DFT results

Cs2CaPbBr6 [Fm-3m, no. 225] was studied in B3LYP, where its cell volume equals 1687 Å³, its number of atoms in the cell equals 40 and its volume per atom equals 42.18 Å³. Y16Hf15GeO56 [R-3m, no. 166] was studied in DFT-r2SCAN, where its cell volume (hexagonal axes) equals 3398 Å³, its number of formula units Z equals 3 and its volume per atom equals 12.87 Å³. Within DFT-r2SCAN, Zr4InGe [P4/mcc, no. 124] is found to have a cell volume (12 atoms) of 257.8 Å³ and a volume per atom of 21.48 Å³. Within DFT-r2SCAN, Li4TeO5 [I4/m, no. 87] is found to have a cell volume (20 atoms) of 183.2 Å³. Within DFT-r2SCAN, GaVO4 [Cmmm] is found to have a cell volume of 117.7 Å³, a number of formula units Z of 2 and a volume per atom of 9.806 Å³. Ba3LaAs2 [Immm, no. 71] was studied in DFT-r2SCAN, where its cell volume (12 atoms) equals 427.0 Å³. Within r²SCAN+U, Ni2In2O5 [P1, no. 1] is found to have a cell volume (54 atoms) of 607.0 Å³. Within revPBE, K2CuNbS4 [Fddd, no. 70] is found to have a cell volume of 1897 Å³ and a number of atoms in the cell of 64. tetragonal diplatinum silicide was studied in DFT (LDA), where its cell volume (6 atoms) equals 89.84 Å³. BaCd3O4 [Pm-3m, no. 221] was studied in DFT-PBEsol, where its cell volume (Z = 1) equals 120.5 Å³ and its volume per atom equals 15.06 Å³. S (sulphur) [R-3, no. 148] was studied in r²SCAN+D4, where its cell volume (hexagonal axes) equals 895.0 Å³ and its number of atoms in the cell equals 36. Within DFT-r2SCAN, TaCo3 [I4/mmm, no. 139] is found to have a cell volume of 96.88 Å³ and a number of formula units Z of 2. Within DFT-HSE06, Ba2Fe3O7 [R3m, no. 160] is found to have a cell volume (hexagonal axes) of 1352 Å³ and a number of formula units Z of 6. ZrSeH2 [R3m, no. 160] was studied in DFT-PBEsol, where its cell volume (hexagonal axes, Z = 3) equals 143.3 Å³. CuAlSn2O6 [R3] was studied in rigid-ion Morse (force field), where its cell volume (hexagonal axes) equals 310.6 Å³ and its number of atoms in the cell equals 30. Within r²SCAN+rVV10, Al3O4F [R-3, no. 148] is found to have a cell volume (hexagonal axes, 144 atoms) of 1283 Å³.